Simulation summary

[r²SCAN + spin-orbit coupling] RbClF4 [I4/mcm, No. 140]: valence spin splitting = 0.00 meV, valence spin splitting coefficient α = 0.00 eV Å, conduction spin splitting = 0.00 meV, conduction spin splitting coefficient α = 0.00 eV Å